{"compound": "Cu5InSb", "space_group": "P4/mmm", "method": "WC", "conventional cell volume (Z = 1) [Å³]": 108.4, "volume per atom [Å³]": 15.49}